crystal	space group	system	theory	result
tetragonal BaAgO2	P4/mmm	-	DFT-r2SCAN	average Bader volume of Ag 17.9 Å^3; average Bader volume of Ba 22.6 Å^3; average Bader volume of O 13.3 Å^3
trigonal TiPt2Se4Te2	P-3m1	+1% uniaxial strain along [11-20]	r2SCAN+D3(BJ)	N(E) within ~0.2 eV of EF 0.300 states/eV per atom; spin polarisation of the electronic states near the Fermi level 64.61 %; maximum atom-resolved spin moment 0.282 Bohr magnetons; strain-induced change in total energy 0.779 meV per atom; σ_uniaxial (tensile > 0) 1.050 GPa